r2SCAN meta-GGA gives orthorhombic CuCaSrGe3 (Fmmm, No. 69) a volume of the unit cell (48 atoms) of 1090 Å³. PET-MAD-S 1.6 (machine-learned potential) gives trigonal TiCs2F6 (P-3m1, No. 164) a unit-cell volume (Z = 1) of 164.2 Å³ and a volume per atom of 18.24 Å³. r2SCAN meta-GGA predicts that MnSiO3 (Cc) has a cell volume (Z = 4) of 278.2 Å³. r2SCAN meta-GGA predicts that orthorhombic RuTaGe (Pnma, No. 62) has a cell volume (Z = 4) of 183.7 Å³. HSE06+D3 predicts that AuAlGeTe4 (I-4) has a cell volume of 403.2 Å³ and a number of atoms in the cell of 14. vdW-DF3-opt2 gives dhcp La (P63/mmc, No. 194) a volume of the unit cell (4 atoms) of 139.3 Å³. MACE-MPA-0+D3(BJ) (machine-learned potential) predicts that reidite (ZrSiO4) (I41/a, No. 88) has a conventional cell volume of 242.1 Å³ and a number of atoms in the cell of 24. r2SCAN+rVV10 gives Laves phase Bi2Cs (Fd-3m, No. 227) a volume of the unit cell (Z = 8) of 914.6 Å³ and a volume per atom of 38.11 Å³. PET-OMat-S (machine-learned potential) predicts that rhombohedral AlSnBa2 (R3m, No. 160) has a volume of the unit cell (hexagonal axes, Z = 3) of 533.3 Å³ and a volume per atom of 44.44 Å³. HSEsol predicts that tetragonal AlNiCo2 (P4/mmm, No. 123) has a unit-cell volume (Z = 1) of 45.08 Å³. r2SCAN meta-GGA predicts that tetragonal InAgAuCu (I-4m2, No. 119) has a unit cell volume of 135.1 Å³ and a number of atoms in the cell of 8. r2SCAN meta-GGA gives trigonal Al3InSb4 (P3m1, No. 156) a volume of the unit cell of 246.5 Å³ and a number of formula units Z of 1. r2SCAN meta-GGA predicts that triclinic Co4BaN2 (P-1, No. 2) has a unit cell volume (Z = 4) of 407.4 Å³. SevenNet-0 (machine-learned potential) predicts that cubic FeMgSrH6 (F-43m, No. 216) has a unit-cell volume of 343.8 Å³ and a number of formula units Z of 4. r2SCAN+rVV10 predicts that Sc10Te19 (P42/n) has a volume of the unit cell of 1520 Å³ and a number of atoms in the cell of 58. r2SCAN meta-GGA gives monoclinic Y5B2 (P21/c, No. 14) a cell volume of 1401 Å³ and a number of atoms in the cell of 56. GFN1-xTB (tight binding) predicts that CsCl-type NiSi has a volume of the unit cell (2 atoms) of 26.01 Å³ and a volume per atom of 13.01 Å³. r2SCAN+rVV10 predicts that orthorhombic CrLaO3 has a cell volume V of 232.4 Å³ and a number of atoms in the cell of 20. DFT (PBE) predicts that monoclinic Si8GeC7 (Pm, No. 6) has a unit cell volume (Z = 1) of 194.0 Å³ and a volume per atom of 12.13 Å³. SevenNet-0+D3(BJ) (machine-learned potential) predicts that rhombohedral BiSbSTe2 (R3m, No. 160) has a cell volume (hexagonal axes) of 445.3 Å³, a number of atoms in the cell of 15 and a volume per atom of 29.69 Å³. DFT (PBE) predicts that trigonal Sn2Si5Ge (P3m1, No. 156) has a conventional cell volume of 195.7 Å³ and a number of formula units Z of 1. r2SCAN+rVV10 predicts that monoclinic Y2BaTe4 (Cm, No. 8) has a unit cell volume (Z = 2) of 545.2 Å³. r2SCAN meta-GGA predicts that elpasolite Cs2KInF6 (Fm-3m) has a conventional cell volume (Z = 4) of 794.4 Å³. MACE-MPA-0 (machine-learned potential) predicts that TaVN2 (Amm2) has a volume of the conventional unit cell (24 atoms) of 237.8 Å³.